r²SCAN+rVV10 predicts that Ag2GeTe2S (Cmc21) has an electron density-of-states effective mass of 0.11 m_e, a 300 K effective density of conduction-band states N<sub>C</sub> of 9.4e+17 per cm³, an energy separation to the next conduction band of 0.64 eV, a hole mass of 0.86 m_e, a density of states effective mass of holes of 1.4 m_e and a hole effective density of states (Nv) at 300 K of 4.2e+19 per cm³.
r²SCAN gives ZnSiAsP (I2<sub>1</sub>2<sub>1</sub>2<sub>1</sub>) an electron density-of-states effective mass of 0.67 m_e, a 300 K effective density of conduction-band states N<sub>C</sub> of 1.4e+19 per cm³, an energy separation to the next conduction band of 0.29 eV, a hole mass of 0.42 m_e, a density of states effective mass of holes of 0.56 m_e and a hole effective density of states (Nv) at 300 K of 1.1e+19 per cm³.
r²SCAN+rVV10 gives orthorhombic I an electron density-of-states effective mass of 3.3 m_e, a 300 K effective density of conduction-band states N<sub>C</sub> of 1.5e+20 per cm³, an energy separation to the next conduction band of 0.31 eV, a hole mass of 0.39 m_e, a density of states effective mass of holes of 3.8 m_e and a hole effective density of states (Nv) at 300 K of 1.9e+20 per cm³.
r²SCAN+rVV10 gives Ag<sub>2</sub>Bi<sub>2</sub>NpS<sub>6</sub> (C2/m) an electron density-of-states effective mass of 7.8 m_e, a 300 K effective density of conduction-band states N<sub>C</sub> of 5.4e+20 per cm³, an energy difference from the first conduction band to the next with the same spin of 0.01 eV, a hole mass of 0.56 m_e, a density of states effective mass of holes of 0.85 m_e and a hole effective density of states (Nv) at 300 K of 2e+19 per cm³.
r²SCAN+rVV10 predicts that C10H14Cl4 (P21) has an electron density-of-states effective mass of 6.7 m_e, a 300 K effective density of conduction-band states N<sub>C</sub> of 4.4e+20 per cm³, an energy separation to the next conduction band of 0.00 eV, a hole mass of 33 m_e, a density of states effective mass of holes of 22 m_e and a hole effective density of states (Nv) at 300 K of 2.6e+21 per cm³.
r²SCAN+U+rVV10 gives RbTl<sub>2</sub>MoBr<sub>8</sub> (P2/m) an electron density-of-states effective mass of 2.7 m_e, a 300 K effective density of conduction-band states N<sub>C</sub> of 1.1e+20 per cm³, an energy difference from the first conduction band to the next with the same spin of 0.00 eV, a hole mass of 1.1 m_e, a density of states effective mass of holes of 2.0 m_e and a hole effective density of states (Nv) at 300 K of 7.3e+19 per cm³.
r²SCAN+U gives Sr<sub>2</sub>FeSbO<sub>6</sub> (C2/m) an electron density-of-states effective mass of 2.1 m_e, a 300 K effective density of conduction-band states N<sub>C</sub> of 7.4e+19 per cm³, an energy difference from the first conduction band to the next with the same spin of 0.10 eV, a hole mass of 0.97 m_e, a density of states effective mass of holes of 2.3 m_e and a hole effective density of states (Nv) at 300 K of 8.5e+19 per cm³.
r²SCAN+rVV10 gives C<sub>3</sub>H<sub>3</sub>IO<sub>2</sub> (Cmce) an electron density-of-states effective mass of 2.0 m_e, a 300 K effective density of conduction-band states N<sub>C</sub> of 7.2e+19 per cm³, an energy separation to the next conduction band of 0.00 eV, a hole mass of 4.2 m_e, a density of states effective mass of holes of 11 m_e and a hole effective density of states (Nv) at 300 K of 8.8e+20 per cm³.